Computed values

compound & space group & theory & remark & result \\
\hline
Bi$_2$Sn$_6$AuPd & #3 & PET-MAD-S 1.6 (machine-learned potential) & - & conventional cell volume 261.0 Å³; number of formula units Z 1 \\
LuLaO$_3$ & #164 & PBEsol & - & unit-cell volume 142.5 Å³; number of formula units Z 2 \\
RhMo & #166 & PBEsol & - & unit-cell volume (hexagonal axes, 6 atoms) 86.17 Å³ \\
anti-K2NiF4-type Bi$_2$Ca$_4$O & - & vdW-DF-cx & - & unit-cell volume (Z = 2) 364.3 Å³; volume per atom 26.02 Å³ \\
CuPt$_4$Ni$_3$ & #123 & r2SCAN & doubtful & cell volume V 105.7 Å³; number of atoms in the cell 8 \\
FeMn$_2$B$_4$ & #71 & r2SCAN & - & cell volume V 114.7 Å³; number of formula units Z 2; volume per atom 8.190 Å³ \\
LaRb$_3$Br$_6$ & #148 & PBEsol & - & volume of the conventional unit cell (hexagonal axes, 30 atoms) 1283 Å³; volume per atom 42.78 Å³ \\
CrCu$_3$Tl$_2$F$_{12}$ & #12 & r2SCAN+U & - & conventional cell volume (Z = 2) 545.8 Å³; volume per atom 15.16 Å³ \\
AuCuO & Cmme & MACE-MPA-0 (machine-learned potential) & doubtful: it relaxed to a cell whose proportions differ from the given one's by over 8% & unit cell volume 184.9 Å³; number of atoms in the cell 12 \\
Bi$_3$SbTe$_6$ & #12 & GFN1-xTB (tight binding) & - & unit cell volume (Z = 4) 1217 Å³ \\
BeK$_4$P$_2$ & #12 & r2SCAN+rVV10 & - & cell volume (14 atoms) 402.2 Å³ \\
OsCa$_3$O$_6$ & #14 & r2SCAN & - & cell volume (Z = 2) 254.8 Å³ \\
SnGe5Si2 & Cmm2 & r2SCAN & - & unit cell volume 375.9 Å³; number of formula units Z 2; volume per atom 23.49 Å³ \\
Pb4SSe3 & I4/mmm & PBEsol & - & unit cell volume 884.6 Å³; number of formula units Z 4 \\
ErInTe2 & R-3m & r2SCAN+rVV10 & - & volume of the unit cell (hexagonal axes) 391.7 Å³; number of formula units Z 3; volume per atom 32.64 Å³ \\
Au$_2$AgKSe$_2$ & #15 & HSE06 & - & unit-cell volume (Z = 4) 740.2 Å³ \\
Fe$_3$W & #63 & r2SCAN & - & conventional cell volume (Z = 4) 201.9 Å³ \\
Lu$_3$CsO$_5$ & #47 & r2SCAN & - & volume of the unit cell (Z = 1) 151.0 Å³ \\
Kr & #194 & vdW-DF3-opt1 & - & conventional cell volume 84.43 Å³; number of atoms in the cell 2 \\
WP & #225 & r2SCAN & - & volume of the conventional unit cell (8 atoms) 120.8 Å³ \\
AgScTe2 & P-421m & r2SCAN & - & volume of the unit cell 215.3 Å³; number of atoms in the cell 8 \\
BiCa$_4$Te$_2$Br & #139 & r2SCAN & - & unit cell volume (Z = 2) 516.9 Å³; volume per atom 32.31 Å³ \\
C14 ZrAl2 & P63/mmc & r2SCAN & - & volume of the conventional unit cell (Z = 4) 211.0 Å³ \\
Sr10Ce2Cu3O6N6 & C2/m & r2SCAN & - & unit cell volume (Z = 2) 934.7 Å³ \\